## Hf3Pd4In (P4/mmm)
r2SCAN results
real part of the dielectric function at 633 nm: -2.9
imaginary part of the dielectric constant at a wavelength of 633 nm: 9.5

## ScAl2Ge2 (P-3m1)
r2SCAN results
real part of the dielectric function at 633 nm: 6.9
imaginary part of the dielectric constant at a wavelength of 633 nm: 20

## MgNi3Sn3 (R-3)
r2SCAN results
real part of the dielectric function at 633 nm: 3.9
imaginary part of the dielectric constant at a wavelength of 633 nm: 25

## Ca2Ir4Ga3Sn (P-4m2)
r2SCAN results
real part of the dielectric function at 633 nm: -4.0
imaginary part of the dielectric constant at a wavelength of 633 nm: 25

## Y2RuIr (Fm-3m)
r2SCAN results
real part of the dielectric function at 633 nm: -5.6
imaginary part of the dielectric constant at a wavelength of 633 nm: 8.5

## Mg3Ga (I4/mmm)
r2SCAN results
real part of the dielectric function at 633 nm: -36
imaginary part of the dielectric constant at a wavelength of 633 nm: 20

## BaCa2MgIn4 (R-3m)
r2SCAN results
real part of the dielectric function at 633 nm: -13
imaginary part of the dielectric constant at a wavelength of 633 nm: 19

## Ti2PtGa (P4/mmm)
r2SCAN results
real part of the dielectric function at 633 nm: -0.92
imaginary part of the dielectric constant at a wavelength of 633 nm: 19

## Y2MoC2 (P4_2/mnm)
r2SCAN results
real part of the dielectric function at 633 nm: 1.3
imaginary part of the dielectric constant at a wavelength of 633 nm: 15

## BaAu3Si2 (C2/m)
r2SCAN results
real part of the dielectric function at 633 nm: -1.4
imaginary part of the dielectric constant at a wavelength of 633 nm: 20

## Ca6PdAu5 (Cmmm)
r2SCAN results
real part of the dielectric function at 633 nm: -5.5
imaginary part of the dielectric constant at a wavelength of 633 nm: 7.7

## Mg4Ni2Sn5 (P2/m)
r2SCAN results
real part of the dielectric function at 633 nm: -15
imaginary part of the dielectric constant at a wavelength of 633 nm: 23

## Ag3Zn7Ga2 (P2/m)
r2SCAN results
real part of the dielectric function at 633 nm: -29
imaginary part of the dielectric constant at a wavelength of 633 nm: 25

## La2Pd4Sn3Sb (P-4m2)
r2SCAN results
real part of the dielectric function at 633 nm: -4.6
imaginary part of the dielectric constant at a wavelength of 633 nm: 15

## HfRuRhGa (F-43m)
r2SCAN results
real part of the dielectric function at 633 nm: 8.5
imaginary part of the dielectric constant at a wavelength of 633 nm: 22

## Pd4Au3In (I4/mmm)
r2SCAN results
real part of the dielectric function at 633 nm: -8.5
imaginary part of the dielectric constant at a wavelength of 633 nm: 18